First-principles data

r2SCAN+rVV10 predicts that C24H24N2O2 in P-1 has a hole effective mass mh* at 16° to the [101] axis of 2.5 m0, a hole effective mass mh* at 29° to the [101̄] axis of 5.2 m0 and a hole mass 22° off the (010) normal of 14 m0.